At the DFT-PBEsol level, NaCl-type BaSe (ε_biax = +2% in the (001) plane) shows a polycrystalline P-wave velocity of 3.577 km/s, a transverse wave speed cT in a polycrystalline solid of 2.086 km/s and a Debye temperature (elastic) of 207.7 K.
According to DFT-PBEsol, B2AsSb (space group P-4m2) (+2% biaxial strain in the (100) plane) has a polycrystalline P-wave velocity of 6.467 km/s, a transverse wave speed cT in a polycrystalline solid of 4.179 km/s and a Debye temperature (elastic) of 539.4 K.